First-principles data

r2SCAN+rVV10 run on cubic Mn5Rh4Te4 (space group P-43m) finished: unit cell volume (Z = 1) = 236.9 Å³, volume per atom = 18.22 Å³
r2SCAN meta-GGA run on hexagonal Mn3Co3B2C (space group P-62m) finished: unit cell volume = 83.25 Å³, number of atoms in the cell = 9, volume per atom = 9.250 Å³
r2SCAN meta-GGA run on L12 MnPt3 (space group Pm-3m) finished: unit cell volume (Z = 1) = 59.72 Å³
r2SCAN+rVV10 run on trigonal ScZrBi2 (space group P-3m1) finished: unit cell volume = 108.0 Å³, number of atoms in the cell = 4
DFT (PBEsol) run on rhombohedral ZrNb3C4 (space group R-3m) finished: unit cell volume (hexagonal axes) = 273.1 Å³, number of atoms in the cell = 24
PET-OMat-S (machine-learned potential) run on hexagonal Nb2SeS (space group P-6m2) finished: unit cell volume = 67.38 Å³, number of formula units Z = 1
r2SCAN+rVV10 run on C28H18N4O2 (space group P-1) finished: unit cell volume (Z = 1) = 530.9 Å³, volume per atom = 10.21 Å³
r2SCAN meta-GGA run on MgCuZn2 (space group P4/mmm) finished: unit cell volume = 58.54 Å³, number of formula units Z = 1
RPBE run on orthorhombic TaMoN2 (space group Pmm2) finished: unit cell volume (Z = 1) = 42.86 Å³
r2SCAN meta-GGA run on hexagonal ZrPdGa (space group P6_3/mmc) finished: unit cell volume (Z = 2) = 102.0 Å³
DFT (PBE) run on triclinic SnSi3SSe7 (space group P1) finished: unit cell volume = 345.0 Å³, number of atoms in the cell = 12
r2SCAN+rVV10 run on rhombohedral LiSbTe2 (space group R-3m) finished: unit cell volume (hexagonal axes) = 337.0 Å³, number of formula units Z = 3